Calculated properties

When a CaAg (001) contact on AlInN₂ (100) [wurtzite (11-20)] is calculated with r²SCAN+rVV10 with HSE06 band edges (remark: this method failed a lab check: a barrier's change between two metals on one substrate), the Schottky barrier Φn is 1.24 eV and the Schottky barrier Φp is 1.28 eV.
When a Pd₄S (100) contact on cubic ZrO₂ (110) is calculated with r²SCAN+rVV10 with HSE06 band edges (remark: this method failed a lab check: a barrier's change between two metals on one substrate), the Schottky barrier Φn is 2.11 eV and the Schottky barrier Φp is 2.89 eV.
We ran r²SCAN+rVV10 with HSE06 band edges on Fm-3m NbN(100) on Cmce BaSiN2(010) (remark: this method failed a lab check: a barrier's change between two metals on one substrate) and found that its Schottky barrier Φn is 3.58 eV and its Schottky barrier Φp is 0.556 eV.
When the CdTe (001)/IrGe interface is calculated with r²SCAN with HSE06 band edges (remark: this method failed a lab check: a barrier's change between two contacts on one III–V crystal; this method failed a lab check: a barrier's change between two nitrides or other such compounds on Si or Ge), the Schottky barrier Φn is 0.36 eV and the Schottky barrier Φp is 0.88 eV.
When an Ir (111) contact on RbCl (100) is calculated with r²SCAN+rVV10 with HSE06 band edges (remark: this method failed a lab check: a barrier's change between two metals on one substrate), the Schottky barrier Φn is 2.94 eV and the Schottky barrier Φp is 3.36 eV.
We ran r²SCAN+rVV10 with HSE06 band edges on P4/mmm BaNb4O6(001) on Fm-3m CaO(100) (remark: this method failed a lab check: a barrier's change between two metals on one substrate) and found that its Schottky barrier Φn is 2.37 eV and its Schottky barrier Φp is 2.95 eV.
When a hexagonal C (0001) contact on LiI (100) is calculated with r²SCAN+rVV10 with HSE06 band edges (remark: this method failed a lab check: a barrier's change between two metals on one substrate), the Schottky barrier Φn is 3.22 eV and the Schottky barrier Φp is 1.75 eV.
When Pd (111) in contact with MgTiO₃ (0001) is calculated with r²SCAN+rVV10 with HSE06 band edges, the Schottky barrier Φn is 2.77 eV.
We ran HSE06 on Si(001)/Pt₂Si(001) heterointerface with Ga atoms occupying Si sites (1.69×10¹⁴ cm⁻²) (remark: another sort of site lies lower; an idealized interface; the same calculation in r2SCAN failed its lab check) and found that its Schottky barrier height for electrons is 0.46 eV and its p-type Schottky barrier height is 0.69 eV.
We ran r²SCAN with HSE06 band edges on the In₂AsP (110)/Ti₅Si₃ interface (remark: this method failed a lab check: a barrier's change between two contacts on one III–V crystal; this method failed a lab check: a barrier's change between two nitrides or other such compounds on Si or Ge) and found that its Schottky barrier Φn is -0.23 eV and its Schottky barrier Φp is 0.98 eV.
When the GaN (0001)/VCoSi interface is calculated with r²SCAN with HSE06 band edges (remark: this method failed its lab check), the Schottky barrier Φn is 0.27 eV and the Schottky barrier Φp is 2.88 eV.
We ran r²SCAN+rVV10 with HSE06 band edges on an Y₅Si₃ (10-10) contact on SrS (100) (remark: this method failed a lab check: a barrier's change between two metals on one substrate) and found that its Schottky barrier Φn is 0.821 eV and its Schottky barrier Φp is 2.60 eV.
When a NiS (10-11) contact on AlTaO₄ (010) is calculated with r²SCAN+rVV10 with HSE06 band edges (remark: this method failed a lab check: a barrier's change between two metals on one substrate), the Schottky barrier Φn is 2.40 eV and the Schottky barrier Φp is 2.59 eV.
We ran r²SCAN+rVV10 with HSE06 band edges on Ir (111) in contact with Na₂O (111) and found that its Schottky barrier Φn is 2.59 eV.
When the Ge–a-Y₀.₆Ga₀.₄O₁.₅ interface is calculated with r²SCAN with hybrid band edges (remark: a learned potential made the glass; this method failed its lab check), the conduction band discontinuity (insulator relative to the semiconductor) is 1.95 eV and the valence band discontinuity (barrier for holes) is 2.913 eV.
We ran r²SCAN with HSE06 band edges on the diamond (111)/WSi₂ interface (remark: this method failed its lab check) and found that its Schottky barrier Φn is 4.31 eV and its Schottky barrier Φp is 0.99 eV.